DFT results

Compound  Space group  Case  Method  Remark  Result
orthorhombic strontium thioaluminate  No. 66  negative charge carriers (e⁻)  HSE06 + SOC  -  (PF/τ)_max (300 K) 11 ×10¹⁰ W/(m K² s); (PF/τ)_max (600 K) 27 ×10¹⁰ W/(m K² s); (PF/τ)_max (900 K) 39 ×10¹⁰ W/(m K² s)
monoclinic BaIn2As2  No. 10  negative charge carriers (e⁻)  r2SCAN + SOC  The undoped crystal's own electrons and holes change the coefficient by 10 μV/K or more up to 10¹⁸ per cm³ at 900 K, and the second set's often at heavier doping and lower temperature too. Those values hang on the gap, and on giving electrons and holes the same relaxation time. r2SCAN usually makes a gap too narrow. HSE06 gives these bands a gap of 0.67 eV  maximum power factor per unit relaxation time (PF/τ) for Seebeck magnitudes ≥ 100 μV/K at room temperature 1.6 ×10¹⁰ W/(m K² s); maximum power factor per unit relaxation time (PF/τ) for Seebeck magnitudes ≥ 100 μV/K at 600 K 5.6 ×10¹⁰ W/(m K² s)
BaYAgSe3  Cmcm  electrons  r2SCAN + SOC  -  (PF/τ)_max (300 K) 4.1 ×10¹⁰ W/(m K² s); (PF/τ)_max (600 K) 12 ×10¹⁰ W/(m K² s); (PF/τ)_max (900 K) 21 ×10¹⁰ W/(m K² s)
rhombohedral scandium(III) iodate  No. 148  negative charge carriers (e⁻)  r2SCAN + SOC  -  (PF/τ)_max (300 K) 15 ×10¹⁰ W/(m K² s); (PF/τ)_max (600 K) 15 ×10¹⁰ W/(m K² s); (PF/τ)_max (900 K) 15 ×10¹⁰ W/(m K² s)
monoclinic YGaO3  No. 15  mobile holes (h⁺)  r2SCAN + SOC  -  (PF/τ)_max (300 K) 8.0 ×10¹⁰ W/(m K² s); (PF/τ)_max (600 K) 15 ×10¹⁰ W/(m K² s); (PF/τ)_max (900 K) 17 ×10¹⁰ W/(m K² s)
tetragonal CdIn2SiAs4  No. 121  negative charge carriers (e⁻)  HSE06 + SOC  -  (PF/τ)_max (300 K) 0.96 ×10¹⁰ W/(m K² s); (PF/τ)_max (600 K) 2.6 ×10¹⁰ W/(m K² s); (PF/τ)_max (900 K) 5.0 ×10¹⁰ W/(m K² s)
double perovskite Ba2ScNbO6  Fm-3m  electrons  HSE06 + SOC  -  (PF/τ)_max (300 K) 29 ×10¹⁰ W/(m K² s); (PF/τ)_max (600 K) 69 ×10¹⁰ W/(m K² s); (PF/τ)_max (900 K) 110 ×10¹⁰ W/(m K² s)
Ba2AlH7  C2/c  holes  HSE06 + SOC  -  (PF/τ)_max (300 K) 13 ×10¹⁰ W/(m K² s); (PF/τ)_max (600 K) 23 ×10¹⁰ W/(m K² s); (PF/τ)_max (900 K) 25 ×10¹⁰ W/(m K² s)
rhombohedral Nb2Ru3Ge2  No. 160  negative charge carriers (e⁻)  r2SCAN + SOC  The undoped crystal's own electrons and holes change the coefficient by 10 μV/K or more up to 10¹⁸ per cm³ at 300 K, up to 10¹⁹ at 600 K and up to 10²⁰ at 900 K, and the second set's often at heavier doping and lower temperature too. Those values hang on the gap, and on giving electrons and holes the same relaxation time. HSE06 gives these bands a gap of 0.69 eV  (PF/τ)_max (300 K) 7.5 ×10¹⁰ W/(m K² s); (PF/τ)_max (600 K) 19 ×10¹⁰ W/(m K² s); (PF/τ)_max (900 K) 30 ×10¹⁰ W/(m K² s)
brannerite-type cadmium metavanadate  -  mobile holes (h⁺)  HSE06 + SOC  -  (PF/τ)_max (300 K) 14 ×10¹⁰ W/(m K² s); (PF/τ)_max (600 K) 36 ×10¹⁰ W/(m K² s); (PF/τ)_max (900 K) 51 ×10¹⁰ W/(m K² s)
pyrochlore terbium titanate  -  negative charge carriers (e⁻)  HSE06 hybrid DFT  -  (PF/τ)_max (300 K) 10 ×10¹⁰ W/(m K² s); (PF/τ)_max (600 K) 28 ×10¹⁰ W/(m K² s); (PF/τ)_max (900 K) 38 ×10¹⁰ W/(m K² s)
tetragonal HfZr2Pd4Sb4  No. 121  negative charge carriers (e⁻)  r2SCAN + SOC  The undoped crystal's own electrons and holes change the coefficient by 10 μV/K or more up to 10¹⁸ per cm³ at 600 K and up to 10¹⁹ at 900 K, and the second set's often at heavier doping and lower temperature too. Those values hang on the gap, and on giving electrons and holes the same relaxation time. HSE06 gives these bands a gap of 0.77 eV  (PF/τ)_max (300 K) 13 ×10¹⁰ W/(m K² s); (PF/τ)_max (600 K) 38 ×10¹⁰ W/(m K² s); (PF/τ)_max (900 K) 64 ×10¹⁰ W/(m K² s)
orthorhombic cadmium diphosphide  -  negative charge carriers (e⁻)  HSE06 + SOC  -  maximum power factor per unit relaxation time (PF/τ) for Seebeck magnitudes ≥ 100 μV/K at room temperature 9.6 ×10¹⁰ W/(m K² s)
rhombohedral Ba6Y2W3O18  No. 166  negative charge carriers (e⁻)  HSE06 + SOC  -  (PF/τ)_max (300 K) 19 ×10¹⁰ W/(m K² s); (PF/τ)_max (600 K) 24 ×10¹⁰ W/(m K² s); (PF/τ)_max (900 K) 24 ×10¹⁰ W/(m K² s)
monoclinic Ag2HgSnTe3S  No. 8  negative charge carriers (e⁻)  r2SCAN + SOC  The undoped crystal's own electrons and holes change the coefficient by 10 μV/K or more up to 10¹⁸ per cm³ at 300 K, up to 10¹⁹ at 600 K and up to 10¹⁹ at 900 K, and the second set's often at heavier doping and lower temperature too. Those values hang on the gap, and on giving electrons and holes the same relaxation time. r2SCAN usually makes a gap too narrow. HSE06 gives these bands a gap of 0.43 eV  maximum power factor per unit relaxation time (PF/τ) for Seebeck magnitudes ≥ 100 μV/K at room temperature 2.7 ×10¹⁰ W/(m K² s); maximum power factor per unit relaxation time (PF/τ) for Seebeck magnitudes ≥ 100 μV/K at 600 K 13 ×10¹⁰ W/(m K² s)
tetragonal DyCuOSe  No. 129  negative charge carriers (e⁻)  HSE06 hybrid DFT  -  (PF/τ)_max (300 K) 2.1 ×10¹⁰ W/(m K² s); (PF/τ)_max (600 K) 9.4 ×10¹⁰ W/(m K² s); (PF/τ)_max (900 K) 31 ×10¹⁰ W/(m K² s)
tetragonal MgHgSn2As4  No. 82  mobile holes (h⁺)  HSE06 + SOC  -  maximum power factor per unit relaxation time (PF/τ) for Seebeck magnitudes ≥ 100 μV/K at room temperature 6.1 ×10¹⁰ W/(m K² s); maximum power factor per unit relaxation time (PF/τ) for Seebeck magnitudes ≥ 100 μV/K at 600 K 27 ×10¹⁰ W/(m K² s)
monoclinic yttrium oxide fluoride  No. 14  mobile holes (h⁺)  r2SCAN + SOC  -  (PF/τ)_max (300 K) 47 ×10¹⁰ W/(m K² s); (PF/τ)_max (600 K) 72 ×10¹⁰ W/(m K² s); (PF/τ)_max (900 K) 78 ×10¹⁰ W/(m K² s)
orthorhombic Bi4O4Se3  No. 38  mobile holes (h⁺)  HSE06 + SOC  -  (PF/τ)_max (300 K) 8.9 ×10¹⁰ W/(m K² s); (PF/τ)_max (600 K) 17 ×10¹⁰ W/(m K² s); (PF/τ)_max (900 K) 22 ×10¹⁰ W/(m K² s)
w-boron nitride  -  negative charge carriers (e⁻)  r2SCAN + SOC  -  (PF/τ)_max (300 K) 5.6 ×10¹⁰ W/(m K² s); (PF/τ)_max (600 K) 16 ×10¹⁰ W/(m K² s); (PF/τ)_max (900 K) 29 ×10¹⁰ W/(m K² s)
rhombohedral AgCoS2  No. 166  negative charge carriers (e⁻)  r2SCAN + SOC  The undoped crystal's own electrons and holes change the coefficient by 10 μV/K or more up to 10¹⁸ per cm³ at 600 K and up to 10¹⁹ at 900 K, and the second set's often at heavier doping and lower temperature too. Those values hang on the gap, and on giving electrons and holes the same relaxation time. r2SCAN usually makes a gap too narrow. HSE06 gives these bands a gap of 1.23 eV  (PF/τ)_max (300 K) 18 ×10¹⁰ W/(m K² s); (PF/τ)_max (600 K) 64 ×10¹⁰ W/(m K² s); (PF/τ)_max (900 K) 120 ×10¹⁰ W/(m K² s)
monoclinic Cd2Si2As3P  No. 5  mobile holes (h⁺)  r2SCAN + SOC  -  maximum power factor per unit relaxation time (PF/τ) for Seebeck magnitudes ≥ 100 μV/K at room temperature 8.1 ×10¹⁰ W/(m K² s)
monoclinic Ag4CdSi2S7  No. 9  mobile holes (h⁺)  r2SCAN + SOC  -  (PF/τ)_max (300 K) 6.5 ×10¹⁰ W/(m K² s); (PF/τ)_max (600 K) 9.2 ×10¹⁰ W/(m K² s); (PF/τ)_max (900 K) 9.8 ×10¹⁰ W/(m K² s)
trigonal CaZn2F6  No. 162  mobile holes (h⁺)  r2SCAN + SOC  The holes are so heavy that they may hop rather than move in bands, which the calculation assumes  (PF/τ)_max (300 K) 18 ×10¹⁰ W/(m K² s); (PF/τ)_max (600 K) 19 ×10¹⁰ W/(m K² s); (PF/τ)_max (900 K) 18 ×10¹⁰ W/(m K² s)